Calculated properties

DFT (r2SCAN) predicts that Ca₅Cu₃ in I4/mcm has a compression modulus of 33 GPa.

r2SCAN with HSE06 band edges predicts that crystalline NbTiN₂ on a-Al₂O₃, with 2 interfacial O atoms per nm² (remark: a learned potential made the glass; doubtful) has a p-SBH of 3.733 eV.

DFT (r2SCAN) gives the PuRh₂Si₂ (103) surface in I4/mmm (top layer Rh, then Si) a workfunction of 3.82 eV.

r2SCAN+U gives HfV₂MoO₆ in R3 a dE_g/dP of -5.8 meV/GPa, a calculated band gap volume deformation potential of 1.14 eV, a calculated a_V (lowest direct gap) of 0.88 eV, a d ln M/d ln V of 0.34 and a bulk modulus under hydrostatic loading of 194 GPa.

DFT (r2SCAN) gives Hf2PdAl in P4/nmm a density of states at the Fermi level of 0.57 per eV per atom.

DFT (r2SCAN) predicts that TlPbBr₃ in I4/mcm has a mean atomic volume of 38.1 Å³ per atom.

r2SCAN+U predicts that NaNpO₂(AsO₄) in P1̄ has a formation energy per atom of -2.30 eV per atom.

DFT (r2SCAN) gives Hf3TaBi2P2 in P3m1 a mean atomic volume of 20.8 Å³ per atom.

DFT (r2SCAN) predicts that Na₂CuAs in Cmcm has a band center of the strongest IR absorption of 117 1/cm, an integrated intensity of the strongest infrared absorption band of 147 km/mol, a total IR intensity of 626 km/mol and a highest longitudinal-optic (LO) polar mode frequency of 306 1/cm.

r2SCAN+rVV10 predicts that K₂Tl₂Se₂S in C2/m has a density of states effective mass for electrons of 0.57 m₀, an effective DOS N_c (T = 300 K) of 1.1e+19 cm⁻³, an energy difference between the first and second conduction bands of 1.72 eV, a hole effective mass m_p* of 0.46 m₀, a hole density-of-states effective mass of 1.8 m₀ and an effective density of states in the valence band at room temperature of 6.3e+19 cm⁻³.

MS-B86bl predicts that AuGaSn in F4̄3m has a density of states N(E) averaged over approximately E_F ± 0.2 eV of 0.315 states/eV per atom and an average electron speed at the Fermi level of 11.03 10⁵ m/s.

r2SCAN+rVV10 predicts that Fr₂ScTe₃ in Cmcm has an optical dielectric constant (real part, 633 nm) of 4.2 and an imaginary part of the dielectric function at 633 nm of 0.85.

DFT (r2SCAN) gives KLuPo₂ in P6₃/mmc a calculated energy gap of 1.53 eV.

DFT (r2SCAN) predicts that NbFeIr in Imma (remark: metallic, and in good metals electrons carry most of the heat) has a Pugh's ductility index (B/G) of 2.12, a longitudinal wave speed c_L of 5.52 km s⁻¹, a transverse wave speed c_T of 2.97 km s⁻¹, an average sound velocity of 3.32 km s⁻¹, a Debye temperature T_D of 402 K and a minimum lattice thermal conductivity of 1.1 W/mK.

r2SCAN with HSE06 band edges predicts that antisite oxygen on the fluorine sublattice (OF) in rhombohedral yttrium oxyfluoride has a (2+/+) CTL above the VBM of 0.67 eV, a (2+/+) CTL below the CBM of 5.97 eV, a (+/−) CTL above the VBM of 1.47 eV and a (+/−) CTL below the CBM of 5.18 eV.

hybrid DFT (HSE06) predicts that KLaSe₂ in P6₃/mmc has a calculated energy gap of 2.96 eV.